Simulation summary

| Compound | Symmetry | System | Functional | Mean distance from the doped site to its 6 nearest neighbours [Å] | Change in volume per atom [%] |
|---|---|---|---|---|---|
| hexagonal In$_{2}$S$_{4}$Zn | No. 164 | Hg$_{In}$ (6-fold site), 1 out of 12 | r2SCAN+D3(BJ) | 2.844 | -1.199 |